DFT results

[DFT (r2SCAN)] Zn₅AuCa₂ in #63: unit cell volume (Z = 4) = 627.5 Å³
[r²SCAN+rVV10] Ta₂CaNaO₆ in #65: unit cell volume (Z = 2) = 240.0 Å³